Task: estimate the r2SCAN meta-GGA result for Ni2ZrAl (Fm-3m).
Answer: volume of the conventional unit cell 225.1 Å³ and number of atoms in the cell 16

Q: What does GGA-PBEsol give for rhombohedral Ti2FeAl3 (R-3m)?
A: The volume of the conventional unit cell (hexagonal axes, Z = 3) is 263.0 Å³ and the volume per atom is 14.61 Å³.